Formula & Space group & Method & Remark & Total magnetic moment [μB per formula unit] \\
\hline
MoMnSe₄ & C2/m & SOGGA & another spin order may be lower & 1.98 \\
MnNiSe₂ & P-4m2 & rVV10+SOC & doubtful: the run may have ended in a false, metastable or unconverged electronic or spin state & 2.48 \\
Ti2WOs3Si3 & Cm & GGA-PBE & - & 0.00 \\
L21 Rh₂MnGe & - & r2SCAN+rVV10 & - & 5.01 \\
Cs3AgC4 & R-3m & r²SCAN & - & 0.00 \\
Al₁₇O₂₁N₃ & P1 & r²SCAN & - & 0.00 \\
Ag3OsF8 & P2 & r2SCAN+rVV10 & - & 0.00 \\
Bi₆TaO₁₂ & R-3 & r2SCAN+rVV10 & - & 0.00 \\